With r2SCAN, we obtain for monoclinic Ag<sub>6</sub>ClF<sub>5</sub> [C2/m] an electron band mass of 0.39 m_e.

With r2SCAN, we obtain for monoclinic Li<sub>3</sub>Er<sub>2</sub>YSe<sub>6</sub> [C2/m] an electron band mass of 0.45 m_e.

Calculations on trigonal FrRbNaSb [P-3m1] with r²SCAN+rVV10 yield an electron band mass of 0.16 m_e.

With HSE06, we obtain for LuInGa2N4 [P3m1] an electron band mass of 0.18 m_e.

With MS0, we obtain for CsGeO6I [P312] an electron band mass of 0.61 m_e.

With r2SCAN, we obtain for Al2Ti2O7 [C2/c] (+1.5% uniaxial strain along [001]) an electron band mass of 2.67 m_e.

With r²SCAN+D3(BJ), we obtain for tetragonal C<sub>2</sub>ZnN<sub>2</sub> [I-42d] (with the lattice vectors of C<sub>2</sub>HgN<sub>2</sub>) an electron band mass of 3.59 m_e.

Calculations on rhombohedral ordered Mg<sub>0.25</sub>Cd<sub>0.75</sub>S<sub>0.5</sub>Se<sub>0.5</sub> [R3m] with r2SCAN yield an electron band mass of 0.15 m_e.

Calculations on orthorhombic DyY<sub>3</sub>V<sub>4</sub>O<sub>16</sub> [C222] with r2SCAN yield an electron band mass of 1.20 m_e.

Calculations on monoclinic SrAl<sub>2</sub>GeO<sub>6</sub> [C2/c] with r2SCAN yield an electron band mass of 0.45 m_e.

With r2SCAN, we obtain for SrYb(OH)2Cl2 [P3m1] an electron band mass of 0.45 m_e.

Calculations on tetragonal Rb<sub>2</sub>CaCl<sub>2</sub>I<sub>2</sub> [I4/mmm] with LAK yield an electron band mass of 0.35 m_e.

With LDA, we obtain for Ru2As3P [Pm] an electron band mass of 0.71 m_e.

Calculations on antipovite (Cu<sub>5</sub>O<sub>2</sub>(PO<sub>4</sub>)<sub>2</sub>) with r2SCAN yield an electron band mass of 12.00 m_e.

Calculations on orthorhombic PN<sub>2</sub>H [P2<sub>1</sub>2<sub>1</sub>2<sub>1</sub>] with r2SCAN yield an electron band mass of 1.00 m_e.

Calculations on monoclinic RaCa<sub>4</sub>Te<sub>5</sub> [C2/m] with r²SCAN+rVV10 yield an electron band mass of 0.38 m_e.

Calculations on rhombohedral In<sub>5</sub>GaAlN<sub>7</sub> [R3m] (-1.5% [0001] uniaxial strain, lateral dimensions fixed) with PBEsol yield an electron band mass of 0.12 m_e.

With r²SCAN+rVV10, we obtain for orthorhombic IrSBr [Pmmn] an electron band mass of 0.22 m_e.

Calculations on monoclinic NaAgS<sub>5</sub> [P2/c] with r²SCAN+rVV10 yield an electron band mass of 0.64 m_e.

Calculations on rhombohedral BaAl<sub>2</sub>GeO<sub>6</sub> [R-3] with PBEsol yield an electron band mass of 0.48 m_e.

With HISS, we obtain for tetragonal ordered Ga<sub>0.8</sub>Al<sub>0.2</sub>As [I-4] an electron band mass of 0.09 m_e.

Calculations on triclinic BaTi<sub>8</sub>O<sub>16</sub> [P-1] with r²SCAN+U yield an electron band mass of 9.00 m_e.

Calculations on Cu2HgSiTeS3 [Cm] with r2SCAN yield an electron band mass of 0.20 m_e.

Calculations on tetragonal RbKZnO<sub>2</sub> [I4mm] with PBEsol yield an electron band mass of 0.56 m_e.

With r2SCAN, we obtain for rhombohedral ordered In<sub>0.2</sub>Al<sub>0.8</sub>P<sub>0.8</sub>Sb<sub>0.2</sub> [R3m] (+1% equibiaxial strain in (0001)) an electron band mass of 0.36 m_e.

With r²SCAN+D3(BJ), we obtain for triclinic C<sub>8</sub>H<sub>14</sub>O<sub>6</sub>Se<sub>2</sub> [P-1] (remark: doubtful) an electron band mass of 1.63 m_e.

With r²SCAN+D3(BJ), we obtain for Cs2LuScTe4 [R-3m] (2 + 2 superlattice) an electron band mass of 0.76 m_e.

Calculations on wurtz-kesterite Ag<sub>2</sub>ZnSiS<sub>4</sub> (+1.5% strain applied along the [010] axis) with HSE06 yield an electron band mass of 0.23 m_e.

With r2SCAN, we obtain for monoclinic AuSbO<sub>2</sub> [P2<sub>1</sub>/m] an electron band mass of 0.60 m_e.

With r²SCAN+rVV10, we obtain for hexagonal Rb<sub>5</sub>CuAs<sub>2</sub> [P6<sub>3</sub>/mmc] an electron band mass of 0.26 m_e.

Calculations on rhombohedral CaAg<sub>2</sub>HgBr<sub>6</sub> [R3] with r²SCAN+rVV10 yield an electron band mass of 0.39 m_e.

Calculations on K3CeU2Se6 [C2/m] with r²SCAN+rVV10 yield an electron band mass of 0.48 m_e.